Calculated properties

r2SCANh run on BaZnOS (space group Cmcm) finished: volume of the unit cell = 311.7 Å³, number of atoms in the cell = 16
r2SCAN run on GaEr3S6 (space group #58) finished: volume of the unit cell = 794.4 Å³, number of formula units Z = 4, volume per atom = 19.86 Å³